First-principles data

HSE06 gives Sr$_4$CaFe$_2$O$_6$S$_2$ in P$\bar{4}$m2, tetragonal a calculated E$_g$^dir of 3.72 eV.
r²SCAN predicts that ZrTi$_2$Ga in P4/mmm, tetragonal has a size of the Ti NMR quadrupolar coupling C$_Q$ of 14.5 MHz, a highest nuclear quadrupole resonance frequency of titanium of 3.09 MHz, an EFG V$_{zz}$ (Ga) of 1.74 ×10²¹ V/m², a gallium electric field gradient (EFG) asymmetry parameter of 0.00, a size of the Ga NMR quadrupolar coupling C$_Q$ of 7.21 MHz and a highest nuclear quadrupole resonance frequency of gallium of 3.60 MHz.
r²SCAN predicts that KLuP2O7 in P21/c has an electron mass 15° off the [10$\bar{1}$] direction of 0.52 mₑ, an electron m* (∥ b) of 0.53 mₑ and an electron mass 7° off the [101] direction of 0.58 mₑ.
r2SCAN+U predicts that Mg14ZnMnO16 in Pmmm has a mean Bader charge on magnesium atoms of 1.74 e, a mean Bader charge on zinc atoms of 1.30 e, a mean Bader charge on manganese atoms of 1.46 e and a mean Bader charge on oxygen atoms of -1.70 e.
r²SCAN gives CrV$_3$O$_9$ in P6$_3$/mmc, hexagonal an atomic volume of 19.2 Å3/atom.
r²SCAN predicts that Ca$_2$Pd$_3$Ga$_4$Al in P$\bar{4}$m2, tetragonal has a reflectance at a wavelength of 450 nm of 55 %, a reflectance at a wavelength of 550 nm of 67 %, a reflectance at a wavelength of 633 nm of 76 % and a reflectance at a wavelength of 650 nm of 77 %.
Measurements on CsAg5Te3 (P42/mnm) find a = 14.67, c = 4.6 Å. BLYP gives CsAg$_5$Te$_3$ in P4$_2$/mnm, tetragonal (remark: it relaxed far from the starting structure) a lattice constant a of 15.548 Å and a c lattice constant of 4.921 Å.
r2SCAN+rVV10 gives LaCrO3(100) grown on rhombohedral BaTiO3(11-20) a work of separation of 3.14 J m-2, a minimum interfacial distance of 1.99 Å and a potential step due to the interface dipole of -0.0342 eV.
HSE06+D3(BJ) predicts that AgGeSeS$_2$ in C2/m, monoclinic has an enthalpy of formation of -0.21 eV atom⁻¹.
vdW-DF-cx predicts that MgHg$_2$Zn$_2$Se$_5$ in I$\bar{4}$m2, tetragonal has an enthalpy of formation of -0.54 eV atom⁻¹.
r²SCAN gives a self-trapped hole polaron in WZ gallium(III) arsenide (remark: no self-trapped carrier was found) a polaron self-trapping energy of 0.00 eV.
HSE06 + spin-orbit coupling gives CB electrons in SrCaTi$_2$O$_6$ in Pmc2$_1$, orthorhombic a maximum power factor per unit relaxation time (PF/τ) at 300 K of 24 ×10¹⁰ W/(m K² s), a maximum power factor per unit relaxation time (PF/τ) at 600 K of 63 ×10¹⁰ W/(m K² s) and a maximum power factor per unit relaxation time (PF/τ) at 900 K of 97 ×10¹⁰ W/(m K² s).
r2SCAN shifted to the HSE06 gap predicts that Na$_3$PtF$_7$ in Cm, monoclinic has a long-wavelength limit of the optical refractive index n$_∞$ of 1.52, an ion-clamped dielectric constant of 2.30, a RI at 589 nm of 1.53, a long-wavelength Δn of 0.065, an optical birefringence at 589 nm of 0.071 and a ν$_d$ of 42.
HSE06 predicts that Cs$_2$WO$_4$ (caesium tungstate) in I$\bar{4}$2m, tetragonal has a softest optical mode frequency at q = 0 (negative if unstable) of 37.46 1/cm.
In experiments on BaO (Fm-3m), the band gap is 4.2 eV (single crystal). B1WC predicts that NiAs-type barium monoxide in P6$_3$/mmc, hexagonal has a calculated band gap E$_g$ of 3.73 eV.
r2SCAN+rVV10 gives Sr4Ge2Bi5 in P2/m a volume-normalised absorption cross-section of a small spherical particle in water over 400–700 nm of 16 μm²/μm³ and a volume-normalised absorption cross-section of a small spherical particle in water over 700–1350 nm of 10 μm²/μm³.
r2SCAN+rVV10 gives the (100) surface plane of C$_{10}$H$_{13}$O$_{11}$Pr in P$\bar{1}$, triclinic (terminated by H (out of CH$_2$O$_2$), with H (out of 3 H), 2 O, a half layer of O, 2 H (out of 3 H), H, CHO$_2$ (out of CH$_2$O$_2$) and O beneath) a surface relaxation Δz of the outer H atoms (relative to the slab center, outward positive) of -0.27 Å.
r²SCAN predicts that Cu$_5$ZnGe in C2/c, monoclinic has a mean Bader charge on copper atoms of -0.04 e, a mean Bader charge on zinc atoms of 0.22 e and a mean Bader charge on germanium atoms of -0.03 e.
r²SCAN gives HfAu$_2$Zn in P6$_3$/mmc, hexagonal an imaginary part of the dielectric constant due to interband transitions at 3 eV of 18 and an imaginary part of the dielectric constant due to interband transitions at 5 eV of 9.3.
r²SCAN gives Y$_{12}$MgFe$_6$ in Im$\bar{3}$, cubic a mass per unit volume of 4.90 g/cm3.
HSE06 gives NaInCl$_4$ (sodium tetrachloroindate) in I$\bar{4}$, tetragonal (remark: doubtful: it relaxed to a cell whose proportions differ from the given one's by over 8%) an enthalpy of formation of -1.45 eV atom⁻¹.
r²SCAN gives beta-magnesium silver antimonide in P4/nmm, tetragonal (+2.25% biaxial strain in the (100) plane) a D(E) averaged from about 0.2 eV below to about 0.2 eV above E$_F$ of 0.116 states/eV per atom, an elastic strain energy of 7.826 meV/atom and a mean biaxial stress (tension positive) of 2.282 GPa.
r²SCAN predicts that KBS4O14 in Cc has an a-axis electron effective mass of 0.72 mₑ, an electron m* (∥ b) of 0.82 mₑ and an effective mass of electrons along the ab-plane normal of 0.84 mₑ.
r²SCAN gives AcZn in Pm-3m an enthalpy of formation of -0.27 eV atom⁻¹.